| Compound | Symmetry | Theory | Result |
|---|---|---|---|
| Sc₆MnIr₅ | Cmmm | r2SCAN meta-GGA | magnetic polarization J 0.24 T; spin polarization P at the Fermi energy 54 % |
| Ni5InSe8 | F-43m | r2SCAN meta-GGA | magnetic polarization J 0.13 T; spin polarization P at the Fermi energy 99 % |
| Ba3Pu2MoO9 | Pc | r2SCAN+U | magnetic polarization J 0.29 T |
| MnPd₄Cu₄ | I4/mmm | r2SCAN meta-GGA | magnetic polarization J 0.45 T; spin polarization P at the Fermi energy -11 % |
| RbLiCu₂(SO₄)₂(OH)·H₂O | Cm | r2SCAN meta-GGA | magnetic polarization J 0.052 T |
| KLiVCl₆ | C2 | r2SCAN+U+rVV10 | magnetic polarization J 0.051 T |
| Gd₆NpO₁₂ | R-3 | r2SCAN+U | magnetic polarization J 0.042 T |
| RbCoPuCl₆ | P312 | r2SCAN+U | magnetic polarization J 0.081 T |
| Mn₃IBr₇ | Cm | r2SCAN+U+rVV10 | magnetic polarization J 0.48 T; spin polarization P at the Fermi energy 100 % |
| Ti₂VCoIr₂Al₂ | P-4m2 | r2SCAN meta-GGA | magnetic polarization J 0.42 T; spin polarization P at the Fermi energy 100 % |
| Li4ScUO6 | C2 | r2SCAN+U | magnetic polarization J 0.091 T |
| La₄CoRh | C2/m | r2SCAN meta-GGA | magnetic polarization J 0.037 T |